Within HSE06+D3(BJ), a 2D sheet of monoclinic InGa5Te4S2 [Cm] (3-layer) is found to have a calculated band-gap energy of 1.72 eV.
Within hybrid DFT (HSE06), monoclinic RaBe(PO4)F [Cc] is found to have a calculated direct gap Eg^dir of 7.88 eV, a bandgap calculated with spin–orbit coupling (SOC) of 7.59 eV and a calculated smallest same-k valence-to-conduction gap with SOC of 7.84 eV.
rhombohedral La2NiTe [R-3m] was studied in r2SCAN+rVV10, where its occupation n_5d per La atom equals 2.1, its barycentre of the filled part of the La 5d band referenced to the Fermi energy equals -2.15 eV, its occupation n_4f per La atom equals 0.2, its barycentre of the filled part of the La 4f band referenced to the Fermi energy equals -1.68 eV, its occupation n_3d per Ni atom equals 8.9 and its barycentre of the filled part of the Ni 3d band referenced to the Fermi energy equals -1.95 eV.
monoclinic AgZnGaS3 [Cm] ((001) plane strained biaxially by +1%) was studied in hybrid DFT (HSE06), where its largest Zn–ligand distance in the first coordination shell equals 2.417 angstrom.
Within HSE06 + spin-orbit coupling, holes in K3Y(BO3)2 [Pnnm] is found to have a 900 K Seebeck coefficient when doped to 1e+18 carriers per cubic centimeter of 741 μV/K, a 900 K Seebeck coefficient when doped to 1e+19 carriers per cubic centimeter of 543 μV/K, a 900 K Seebeck coefficient when doped to 1e+20 carriers per cubic centimeter of 346 μV/K and a 900 K Seebeck coefficient when doped to 1e+21 carriers per cubic centimeter of 155 μV/K.
Within MACE-MPA-0 (machine-learned potential), tetragonal VCu3 [P4/mmm] is found to have an E_f of 0.07 eV/atom.
monoclinic La4Ir2Ag5 [P2/m] was studied in DFT (r2SCAN), where its 400–700 nm absorption cross section per volume of a sphere in water in the small-particle limit equals 20 μm²/μm³ and its 700–1350 nm absorption cross section per volume of a sphere in water in the small-particle limit equals 5.9 μm²/μm³.
Within r2SCAN+rVV10, triclinic C14H18N12NiO8 [P-1] is found to have a B/G of 2.27, a longitudinal wave speed cL of 3.75 km/s, a transverse acoustic velocity of 1.98 km/s, an average elastic wave velocity vm of 2.21 km/s, a Debye temperature of 311 K and a minimum phonon thermal conductivity of 0.96 W/(m K).
A neutral aluminum interstitial in orthorhombic CaAl2S2Se2 [Cccm] (56-atom host supercell) was studied in DFT (PBEsol), where its total spin moment ms of the cell equals 1 μB and its highest spin magnetic moment among all atomic sites equals 0.294 μB.
Within DFT (r2SCAN), cubic ordered Ba0.125Sr0.75Ca0.125 [Pm-3] is found to have a dNN(Sr–Sr) of 3.77 angstrom, a dNN(Sr–Ca) of 4.27 angstrom and a dNN(Ba–Sr) of 4.29 angstrom.
rhombohedral Cs2KVF6 [R-3m] was studied in hybrid DFT (HSE06), where its calculated band-gap energy equals 3.68 eV.
Li2CdSiS2Se2 [Cc] was studied in DFT (PBEsol), where its directional harmonic mean hole mass ⟨1/mh*⟩⁻¹ equals 0.811 m0.